With r²SCAN+U, we obtain for CaCrSi2O6 (space group Pbca) an energy separation to the next valence band of the same spin of 0.00 eV.

Calculations on AsCuNi2O6 (space group R3) with r²SCAN+U yield an energy separation to the next valence band of the same spin of 0.00 eV.

With r²SCAN, we obtain for AgMnSnS4 (space group Imma) an energy separation to the next valence band of the same spin of 0.27 eV.

Calculations on CrMnS4Tl2 (space group Fddd) with r²SCAN+rVV10 yield an energy separation to the next valence band of the same spin of 0.26 eV.

With r²SCAN, we obtain for Ca2GaIrO6 (space group P21/c) an energy separation to the next valence band of the same spin of 0.00 eV.

Calculations on CeN4PuSr2 (space group P2/m) with r²SCAN yield an energy separation to the next valence band of the same spin of 0.11 eV.

Calculations on AgEuF6Fr2 (space group Fm-3m) with r²SCAN yield an energy separation to the next valence band of the same spin of 0.04 eV.

With r²SCAN+U+rVV10, we obtain for Tl2Cu2MnBr6 (space group C2/m) an energy separation to the next valence band of the same spin of 0.04 eV.

Calculations on AlCrF6 (space group Fm-3m) with r²SCAN+U yield an energy separation to the next valence band of the same spin of 0.13 eV.

Calculations on CoGaO6Te (space group C2/c) with r²SCAN+U yield an energy separation to the next valence band of the same spin of 0.00 eV.

Calculations on BaIrO6Ru (space group P312) with r²SCAN yield an energy separation to the next valence band of the same spin of 0.01 eV.

With r²SCAN+U, we obtain for Ni2CrO2(BO3) (space group Pbam) an energy separation to the next valence band of the same spin of 0.27 eV.

Calculations on HgMnO8Se2 (space group C2/m) with r²SCAN+U yield an energy separation to the next valence band of the same spin of 0.28 eV.

Calculations on CaInMo2O8 (space group I-4) with r²SCAN+U yield an energy separation to the next valence band of the same spin of 2.01 eV.

With r²SCAN, we obtain for AcCuO6Pu (space group C2) an energy separation to the next valence band of the same spin of 0.02 eV.

With r²SCAN+U, we obtain for BiCr2O6Sr (space group P1) an energy separation to the next valence band of the same spin of 0.05 eV.